Simulation summary

r2SCAN run on Cu3Sn with Ag substituted for 6 of the 30 Cu atoms and Pb for 2 of the 10 Sn atoms (remark: it fails the test of stability) finished: volume change on formation from the elements = -6.94 %, ΔH_f = 0.0434 eV/atom, energy relative to competing phases = 0.064 eV/atom
r2SCAN+rVV10 run on Ba2Sr4As3F2 (I4/mmm) finished: convex hull distance ΔE_hull = 50 meV per atom, crystal binding energy relative to isolated atoms = 4.17 eV atom⁻¹, DOS(E_F) = 0.25 per eV per atom, γ_bare = 6.5 mJ/(mol K²), density ρ = 4.76 g/cm^3
PBEsol+DMFT run on ScRhIr2 (P4/mmm) finished: Sommerfeld coefficient γ = 10.292 mJ/(mol K²)
PET-OMAD-S (machine-learned potential) run on Nb2MoRu (Fm-3m) finished: lowest Γ-point phonon frequency excluding acoustic modes (imaginary reported as negative) = 177.7 cm⁻¹, orientation-averaged linear thermal expansion coefficient α_L(300 K) = 6.485 ×10⁻⁶ K⁻¹, mean Gruneisen parameter ⟨γ⟩ (300 K) = 1.778, heat capacity C_p at 300 K = 94.36 J/(mol K), standard entropy at 298.15 K = 119.64 J/(mol K)
r2SCAN run on MgZrZnGa (Pmmm) finished: convex hull distance ΔE_hull = 24 meV per atom, crystal binding energy relative to isolated atoms = 3.33 eV atom⁻¹, DOS(E_F) = 0.35 per eV per atom, γ_bare = 3.24 mJ/(mol K²), density ρ = 5.87 g/cm^3
r2SCAN run on BaSrCa2 (Cmcm) finished: convex hull distance ΔE_hull = 0.0 meV per atom, crystal binding energy relative to isolated atoms = 2.01 eV atom⁻¹, DOS(E_F) = 0.62 per eV per atom, γ_bare = 5.88 mJ/(mol K²), density ρ = 2.44 g/cm^3
r2SCAN run on CoRu7 (P-6m2) finished: convex hull distance ΔE_hull = 77 meV per atom, crystal binding energy relative to isolated atoms = 6.02 eV atom⁻¹, DOS(E_F) = 0.98 per eV per atom, γ_bare = 18.40 mJ/(mol K²), density ρ = 12.07 g/cm^3
r2SCAN run on Ta3Cr (P4/mmm) finished: lowest Γ-point phonon frequency excluding acoustic modes (imaginary reported as negative) = 118.6 cm⁻¹, heat capacity C_p at 300 K = 100.24 J/(mol K), standard entropy at 298.15 K = 149.24 J/(mol K)